Q: What does PBEsol+DMFT give for VIn3Ga [R-3m]?
A: The electronic specific heat coefficient is 18.945 mJ/(mol K²).

Q: What does r²SCAN give for Tl2Ra2Ca2Cu3O10 [Imm2]?
A: The cohesive energy of the solid is 4.42 eV per atom, the N(E_F) is 0.10 per eV per atom, the Sommerfeld parameter γ from the bare DOS at E_F is 4.6 mJ/(mol K²), the density is 7.74 g/cm^3 and the heat of formation with spin-orbit effects included is -1.715 eV per atom.

Q: What does LDA give for NaCl-type CsI?
A: The coefficient of linear expansion at 300 K averaged over the three principal axes is 29.25 10⁻⁶/K, the isobaric heat capacity C_p at T = 300 K is 51.50 J/(mol K) and the entropy (298.15 K) is 121.04 J/(mol K).
Experiment gives CsI (Pm-3m) a heat capacity of 51.9 J/(mol K) (298 K) and a standard entropy of 127 J/(mol K) (298 K). Experiment gives CsI (cubic, Pm-3m) a linear thermal expansion coefficient of 50 10⁻⁶/K (single crystal).

Q: What does PBEsol+DMFT give for ZrOsCoGa [F-43m]?
A: The electronic specific heat coefficient is 1.772 mJ/(mol K²).

Q: What does PBEsol+DMFT give for the CaNi2In2(1 0 0) surface [I4/mmm] (4.3-Å-thick slab)?
A: The electronic specific heat coefficient is 9.730 mJ/(mol K²).

Q: What does PET-MAD, harmonic, on a structure that the potential relaxed and DFT didn't give for GaB [Im-3]?
A: The edge ratio ν_high/ν_low of the lowest-lying vibrational band gap predicted by an ML potential (1 for a gapless spectrum) is 1.24, the zero-point energy from a machine-learned potential is 76.4 meV per atom and the harmonic lattice entropy at 298 K from ML force field phonons is 45.4 J/(mol K).

Task: estimate the r²SCAN result for Hf2CuAl3 [R-3m].
Answer: energy above the ground-state hull 0.0 meV per atom, cohesive energy of the solid 5.07 eV per atom, N(E_F) 0.58 per eV per atom, Sommerfeld parameter γ from the bare DOS at E_F 8.16 mJ/(mol K²), density 8.46 g/cm^3 and heat of formation with spin-orbit effects included -0.503 eV per atom

Task: estimate the r²SCAN result for La8CoRhPt2 [P2/m].
Answer: energy above the ground-state hull 86 meV per atom, cohesive energy of the solid 4.97 eV per atom, N(E_F) 0.72 per eV per atom, Sommerfeld parameter γ from the bare DOS at E_F 20.3 mJ/(mol K²), density 7.11 g/cm^3 and heat of formation with spin-orbit effects included -0.543 eV per atom

Task: estimate the PBEsol+DMFT result for PdFe2Te4 [C2/m].
Answer: electronic specific heat coefficient 37.618 mJ/(mol K²)

Q: What does r²SCAN give for TaPt9In2 [P4/mmm]?
A: The energy above the ground-state hull is 0.0 meV per atom, the cohesive energy of the solid is 5.92 eV per atom, the N(E_F) is 0.38 per eV per atom, the Sommerfeld parameter γ from the bare DOS at E_F is 10.8 mJ/(mol K²), the density is 18.74 g/cm^3 and the heat of formation with spin-orbit effects included is -0.565 eV per atom.

Task: estimate the PBEsol+DMFT result for V2CSe2 [R-3m].
Answer: electronic specific heat coefficient 3.775 mJ/(mol K²)

Task: estimate the r²SCAN result for CaRh2B2 [Fddd].
Answer: energy above the ground-state hull 0.0 meV per atom, cohesive energy of the solid 5.77 eV per atom, N(E_F) 0.16 per eV per atom, Sommerfeld parameter γ from the bare DOS at E_F 1.90 mJ/(mol K²) and density 6.19 g/cm^3

Task: estimate the PBEsol+DMFT result for AlB2-type TiB2 [P6/mmm].
Answer: electronic specific heat coefficient 1.074 mJ/(mol K²)
As measured, TiB2 (P6/mmm) has a Sommerfeld coefficient of 1.401 mJ/(mol K²).

Q: What does r²SCAN give for LaPd4Al [Cmmm]?
A: The energy above the ground-state hull is 2 meV per atom, the cohesive energy of the solid is 4.87 eV per atom, the N(E_F) is 0.29 per eV per atom, the Sommerfeld parameter γ from the bare DOS at E_F is 4.08 mJ/(mol K²) and the density is 9.01 g/cm^3.

Task: estimate the r²SCAN result for ScNb5C5 [C2/m].
Answer: energy above the ground-state hull 40 meV per atom, cohesive energy of the solid 7.45 eV per atom, N(E_F) 0.33 per eV per atom, Sommerfeld parameter γ from the bare DOS at E_F 8.6 mJ/(mol K²) and density 7.01 g/cm^3

Q: What does r²SCAN give for Rb3Rh2O6 [R-3]?
A: The energy above the ground-state hull is 0.0 meV per atom, the cohesive energy of the solid is 3.98 eV per atom, the N(E_F) is 0.11 per eV per atom, the Sommerfeld parameter γ from the bare DOS at E_F is 2.9 mJ/(mol K²) and the density is 4.81 g/cm^3.

Q: What does PBEsol+DMFT give for Pd5ZnBi [P4/mmm]?
A: The electronic specific heat coefficient is 4.494 mJ/(mol K²).

Q: What does r2SCAN+rVV10, quasi-harmonic to first order, at constant pressure, with the electrons' part, if any give for MgTe [F-43m]?
A: The r2SCAN-calculated heat capacity Cp at 300 K is 47.0 J/(mol K).

Q: What does r²SCAN give for TaAuZn [P4/nmm]?
A: The energy above the ground-state hull is 66 meV per atom, the cohesive energy of the solid is 4.41 eV per atom, the N(E_F) is 0.36 per eV per atom, the Sommerfeld parameter γ from the bare DOS at E_F is 2.52 mJ/(mol K²), the density is 15.01 g/cm^3 and the heat of formation with spin-orbit effects included is -0.139 eV per atom.

Q: What does r²SCAN give for ZrMn6Ge6 [Immm]?
A: The energy above the ground-state hull is 21 meV per atom, the cohesive energy of the solid is 3.98 eV per atom, the N(E_F) is 0.35 per eV per atom, the Sommerfeld parameter γ from the bare DOS at E_F is 10.8 mJ/(mol K²) and the density is 7.69 g/cm^3.

Q: What does r²SCAN give for Zr6AgBi [Fmmm]?
A: The energy above the ground-state hull is 81 meV per atom, the cohesive energy of the solid is 5.03 eV per atom, the N(E_F) is 0.98 per eV per atom, the Sommerfeld parameter γ from the bare DOS at E_F is 18.48 mJ/(mol K²), the density is 7.97 g/cm^3 and the heat of formation with spin-orbit effects included is -0.106 eV per atom.

Task: estimate the r²SCAN result for Zr [Ibam].
Answer: energy above the ground-state hull 20 meV per atom, cohesive energy of the solid 5.67 eV per atom, N(E_F) 1.05 per eV per atom, Sommerfeld parameter γ from the bare DOS at E_F 2.47 mJ/(mol K²) and density 6.46 g/cm^3
As measured, Zr (P63/mmc) has a cohesive energy of 610 kJ/mol (enthalpy of sublimation) and a density of 6500 kg/m³ (343 K). As measured, Zr (phase not stated) has a Sommerfeld coefficient of 2.9 mJ/(mol K²) (1.8 to 4.2 K, low-temperature calorimetry).

Q: What does PET-OMAD-S (machine-learned potential) give for Hf3SiO8 [P-43m]?
A: The minimum optical phonon frequency ω_min at the Γ point (imaginary modes negative) is 99.77 cm⁻¹, the coefficient of linear expansion at 300 K averaged over the three principal axes is 5.911 10⁻⁶/K, the Gruneisen gamma at 300 K is 1.507, the isobaric heat capacity C_p at T = 300 K is 215.2 J/(mol K) and the entropy (298.15 K) is 202.3 J/(mol K).

Q: What does r²SCAN give for Pt4B [Ccce]?
A: The energy above the ground-state hull is 82 meV per atom, the cohesive energy of the solid is 5.89 eV per atom, the N(E_F) is 0.41 per eV per atom, the Sommerfeld parameter γ from the bare DOS at E_F is 4.80 mJ/(mol K²), the density is 18.38 g/cm^3 and the heat of formation with spin-orbit effects included is -0.076 eV per atom.

Task: estimate the r2SCAN+rVV10 result for Cu2SnTe4 [I-42m].
Answer: energy above the ground-state hull 57 meV per atom, cohesive energy of the solid 3.19 eV per atom, N(E_F) 0.55 per eV per atom, Sommerfeld parameter γ from the bare DOS at E_F 9.03 mJ/(mol K²), density 6.29 g/cm^3 and heat of formation with spin-orbit effects included -0.088 eV per atom

Task: estimate the r²SCAN result for Sc2Mg3Al2 [Cmmm].
Answer: energy above the ground-state hull 27 meV per atom, cohesive energy of the solid 3.16 eV per atom, N(E_F) 0.47 per eV per atom, Sommerfeld parameter γ from the bare DOS at E_F 7.70 mJ/(mol K²) and density 2.44 g/cm^3

Q: What does r²SCAN give for Cu8O7 [I-4m2]?
A: The energy above the ground-state hull is 86 meV per atom, the cohesive energy of the solid is 4.04 eV per atom, the N(E_F) is 0.14 per eV per atom, the Sommerfeld parameter γ from the bare DOS at E_F is 5.1 mJ/(mol K²) and the density is 6.16 g/cm^3.

Q: What does r²SCAN give for PbLa3VO8 [Cmcm]?
A: The heat capacity at constant volume (50 K) is 62 J/(mol K), the heat capacity at constant volume (100 K) is 138 J/(mol K), the heat capacity at constant volume (200 K) is 225 J/(mol K), the heat capacity at constant volume (298 K) is 264 J/(mol K), the heat capacity at constant volume (600 K) is 306 J/(mol K) and the heat capacity at constant volume (1000 K) is 317 J/(mol K).

Task: estimate the PBEsol+DMFT result for NbW2S4 [C2/m].
Answer: electronic specific heat coefficient 8.673 mJ/(mol K²)

Q: What does r2SCAN+U give for DyCrTeO6 [P-31c]?
A: The entropy of lattice vibrations at 50 K is 9.9 J/(mol K), the entropy of lattice vibrations at 100 K is 36.9 J/(mol K), the entropy of lattice vibrations at 200 K is 99.0 J/(mol K), the entropy of lattice vibrations at 298 K is 156.6 J/(mol K), the entropy of lattice vibrations at 600 K is 287.1 J/(mol K) and the entropy of lattice vibrations at 1000 K is 395.1 J/(mol K).

Q: What does r2SCAN with the coupling to phonons give for Ti3AlC2 MAX phase?
A: The r2SCAN electronic specific heat coefficient γ, including any spin-orbit correction is 5.14 mJ/(mol K²).
As measured, it has a Sommerfeld coefficient of 4.5 mJ/(mol K²) (MAX phase, low-temperature heat capacity).

Task: estimate the r²SCAN result for LiGe [I4_1/amd].
Answer: energy above the ground-state hull 34 meV per atom, cohesive energy of the solid 3.00 eV per atom, N(E_F) 0.20 per eV per atom, Sommerfeld parameter γ from the bare DOS at E_F 0.96 mJ/(mol K²) and density 4.21 g/cm^3
Experiment gives LiGe (I41/a) a density of 3.75 g/cm³.